Task: estimate the HSE06 result for LiOsF6 [R-3] (remark: other calculations of this phase find no net moment).
Answer: total spin moment per formula unit 3.00 μB

Task: estimate the r2SCAN result for KPd3As4 [P6/mmm].
Answer: total spin moment per formula unit 0.00 μB

Q: What does BLYP give for L21 Ru<sub>2</sub>VSi (remark: in its own antiferromagnetic order)?
A: The total spin moment per formula unit is 0.00 μB.

Task: estimate the r2SCAN+U result for rutile GeO<sub>2</sub>.
Answer: total spin moment per formula unit 0.00 μB

Q: What does r2SCAN give for LaNiSi [P2<sub>1</sub>3]?
A: The total spin moment per formula unit is 0.00 μB.

Q: What does r2SCAN give for Ta<sub>4</sub>Ir<sub>5</sub> [I4/mmm]?
A: The total spin moment per formula unit is 0.00 μB.

Q: What does r2SCAN+rVV10 give for LaSc<sub>4</sub>Au<sub>5</sub> [P4/mmm]?
A: The total spin moment per formula unit is 0.00 μB.

Q: What does r2SCAN give for CaFe<sub>3</sub>Ga<sub>2</sub> [P6/mmm] (remark: the magnetic order is undecided)?
A: The total spin moment per formula unit is 6.80 μB.

Q: What does PBEsol give for Sc<sub>4</sub>VFe<sub>3</sub>O<sub>12</sub> [P-1] (remark: another spin order may be lower)?
A: The total spin moment per formula unit is 2.06 μB.

Q: What does PBEsol give for CaCoNiAs<sub>2</sub> [I-4m2]?
A: The total spin moment per formula unit is 0.88 μB.

Task: estimate the r2SCAN result for ScBeAlC2 [P3m1].
Answer: total spin moment per formula unit 0.00 μB

Task: estimate the r2SCANh result for RuSe2 [Pa-3].
Answer: total spin moment per formula unit 0.00 μB

Q: What does r2SCAN+rVV10 give for Na<sub>5</sub>TlC<sub>12</sub>(BH<sub>4</sub>)<sub>2</sub> [P2<sub>1</sub>/m]?
A: The total spin moment per formula unit is 0.00 μB.

Q: What does r2SCAN give for FeCo<sub>2</sub>Ir<sub>2</sub>ZnGa<sub>2</sub> [Imma] (remark: another spin order may be lower)?
A: The total spin moment per formula unit is 5.57 μB.

Task: estimate the r2SCAN+U result for CaCr<sub>2</sub>O<sub>4</sub> [P2<sub>1</sub>/m].
Answer: total spin moment per formula unit 0.00 μB

Task: estimate the r2SCAN+rVV10 result for BaYAuSe3 [Cmcm].
Answer: total spin moment per formula unit 0.00 μB

Task: estimate the r2SCAN result for Ba<sub>24</sub>NiSn<sub>7</sub>O<sub>40</sub> [I-4] (remark: the magnetic order is undecided).
Answer: total spin moment per formula unit 4.00 μB

Task: estimate the r2SCAN+rVV10 result for Cs2TlSb7 [P-1].
Answer: total spin moment per formula unit 0.00 μB

Task: estimate the r2SCAN+U result for KVO<sub>2</sub>Cl [P2<sub>1</sub>/m].
Answer: total spin moment per formula unit 1.0 μB

Task: estimate the r2SCAN+rVV10 result for BiGeS<sub>4</sub> [P2<sub>1</sub>2<sub>1</sub>2].
Answer: total spin moment per formula unit 0.00 μB

Task: estimate the r2SCAN+U result for Rb3NpF8 [I4/mmm].
Answer: total spin moment per formula unit 2.00 μB

Q: What does r2SCAN+rVV10 give for KGaO2 [I-42d]?
A: The total spin moment per formula unit is 0.00 μB.

Q: What does HSE06 give for Mn<sub>3</sub>(AsO<sub>4</sub>)<sub>2</sub> [P4<sub>3</sub>32]?
A: The total spin moment per formula unit is 0.00 μB.

Task: estimate the PBE result for GdMgAg<sub>2</sub> [Fm-3m].
Answer: total spin moment per formula unit 0.00 μB

Task: estimate the r2SCAN+rVV10 result for PbTiO<sub>3</sub> [R-3].
Answer: total spin moment per formula unit 0.00 μB

Q: What does r2SCAN+rVV10 give for SrTi<sub>3</sub>O<sub>6</sub> [P4/mmm] (remark: another spin order may be lower)?
A: The total spin moment per formula unit is 1.97 μB.

Task: estimate the HSE06 result for LiVMoO<sub>6</sub> [P2<sub>1</sub>/m].
Answer: total spin moment per formula unit 0.00 μB

Task: estimate the r2SCAN result for CsMg6Ti11Cd3ZnB30 [Cm].
Answer: total spin moment per formula unit 0.00 μB

Q: What does PBEsol give for MnFe<sub>3</sub> [Pm-3n] (remark: doubtful)?
A: The total spin moment per formula unit is 4.38 μB.

Task: estimate the r2SCAN result for Heusler TiCo<sub>2</sub>Sn [Fm-3m].
Answer: total spin moment per formula unit 2.0 μB

Q: What does PBEsol give for Fe<sub>2</sub>CoPd [P4/mmm] (remark: another spin order may be lower)?
A: The total spin moment per formula unit is 7.63 μB.

Task: estimate the r2SCAN result for Y<sub>3</sub>Pt<sub>4</sub>Ge<sub>6</sub> [P2<sub>1</sub>/m].
Answer: total spin moment per formula unit 0.00 μB